Simulation summary

crystal  space group  theory  energy above hull (E_hull) [meV per atom]  cohesion energy [eV per atom]  DOS at the Fermi level [per eV per atom]  bare electronic specific heat coefficient γ [mJ/(mol K²)]  density ρ [g cm⁻³]  formation energy per atom including spin-orbit coupling [eV per atom]
PdSrSb  #187  r²SCAN+rVV10  0.0  4.06  0.49  3.45  6.53  -0.997